{"formula": "tetragonal Hf5MnFe4", "sg": "#123", "xc": "r2SCAN", "enthalpy of formation [eV per atom]": -0.11}